First-principles data

orthorhombic MgPd$_{6}$Au$_{5}$ in Immm, no. 71 by r²SCAN => imaginary part of the interband dielectric function at 3 eV 11, imaginary part of the interband dielectric function at 5 eV 5.0